Simulation summary

Within r2SCAN, O3Ru [P6_322, no. 182] is found to have a total spin moment of 0.00 μB/formula unit. Within r2SCAN, Bi4CsHf10RhZn3 [P4mm, no. 99] is found to have a magnetic moment per formula unit of 0.00 μB. Within r2SCAN, LaScTh2 [P4/mmm, no. 123] is found to have a total spin moment of 0.00 μB per formula unit. Hf6O [R-3, no. 148] was studied in r2SCAN, where its net magnetic moment equals 0.00 μB per formula unit.